Simulation summary

Ga2SiGeO6 (space group #157)
functional: TPSS
cell volume: 123.5 Å³
number of atoms in the cell: 10

ordered Hf0.5Zr1.5N (space group #38)
functional: r2SCAN meta-GGA
volume of the unit cell (12 atoms): 191.2 Å³

Ti2RuSi2 (space group P4/mbm)
functional: r2SCAN meta-GGA
unit cell volume (10 atoms): 145.2 Å³

YSc2Al2N5 (space group #12)
functional: DFT (PBEsol)
volume of the conventional unit cell (Z = 2): 215.3 Å³
volume per atom: 10.76 Å³